Calculations on the cesium sodium uranium bromide Cs2NaUBr6 (Fm-3m) with r²SCAN+U yield an energy separation to the next valence band of the same spin of 0.00 eV and an energy separation between the spin-up and spin-down valence-band maxima of 2.49 eV.

With r²SCAN+rVV10, we obtain for the potassium lithium technetium chloride KLiTcCl6 (P-31c) an energy separation to the next valence band of the same spin of 0.00 eV.

With r²SCAN+U, we obtain for the copper nickel tantalum oxide Cu2NiTaO6 (P1) an energy separation to the next valence band of the same spin of 0.41 eV.